1. LiCeF5 [I41/a]: r²SCAN+rVV10 conventional cell volume 1391 Å³, number of atoms in the cell 112, volume per atom 12.42 Å³
2. NbW [Cmme]: DFT-PBEsol conventional cell volume 131.8 Å³, number of formula units Z 4
3. SrSnN2 [R-3m]: DFT-HSE06 conventional cell volume (hexagonal axes, Z = 3) 170.9 Å³
4. NbSnSi6C4Ge4 [Amm2]: DFT-r2SCAN conventional cell volume 509.5 Å³, number of formula units Z 2
5. YFeN2 [C2/m]: DFT-r2SCAN conventional cell volume 194.2 Å³, number of formula units Z 4
6. Sr2In6Ge [P-3m1]: DFT-PBEsol conventional cell volume (9 atoms) 241.1 Å³
7. HfSeS2 [Pm]: r²SCAN+rVV10 conventional cell volume (Z = 2) 170.9 Å³
8. orthorhombic IrSi: DFT-HSE06 conventional cell volume (Z = 4) 111.1 Å³
9. NbAl [P4/nmm]: BLYP conventional cell volume (4 atoms) 72.56 Å³
10. Sr2AsI [R-3m]: HSEsol conventional cell volume (hexagonal axes, Z = 3) 419.5 Å³, volume per atom 34.96 Å³
11. In3GaNSb3 [Amm2]: DFT-r2SCAN conventional cell volume (Z = 2) 446.9 Å³, volume per atom 27.93 Å³
12. HgCd2Te2Se [Cmc21]: r²SCAN+rVV10 conventional cell volume 781.9 Å³, number of formula units Z 4, volume per atom 32.58 Å³
13. CuZnAs [P63mc]: PET-MAD-S 1.6 (machine-learned potential) conventional cell volume 107.4 Å³, number of formula units Z 2, volume per atom 17.90 Å³
14. ZrGeSeTe3 [Cmc21]: PET-MAD-S 1.6+D3(BJ) (machine-learned potential) conventional cell volume (24 atoms) 695.9 Å³
15. ZrTiCoPd [P4mm]: DFT-r2SCAN conventional cell volume 62.07 Å³, number of atoms in the cell 4
16. Bi2P2Te2S [P2/m]: AM05 conventional cell volume 364.6 Å³, number of atoms in the cell 14
17. lorándite TlAsS2: DFT-r2SCAN conventional cell volume 869.1 Å³, number of atoms in the cell 32
18. YNi2P2 [I4/mmm]: DFT-PBEsol conventional cell volume (10 atoms) 136.7 Å³
19. Ni6SbS2 [I4mm]: DFT (LDA) conventional cell volume (Z = 2) 225.1 Å³
20. Hg3AsS4Br [P63mc]: DFT-r2SCAN conventional cell volume (18 atoms) 469.6 Å³, volume per atom 26.09 Å³
21. Ba2Ca2Al15 [R-3m]: DFT-PBEsol conventional cell volume (hexagonal axes) 1176 Å³, number of formula units Z 3
22. MgHg4Se5 [R3m]: B3LYP+SOC conventional cell volume (hexagonal axes) 905.1 Å³, number of formula units Z 3, volume per atom 30.17 Å³
23. BiTaO4 [I41/amd]: PET-MAD-S 1.6 (machine-learned potential) conventional cell volume 375.5 Å³, number of atoms in the cell 24
24. PbSi4O9 [C2]: r²SCAN+rVV10 conventional cell volume (Z = 2) 308.8 Å³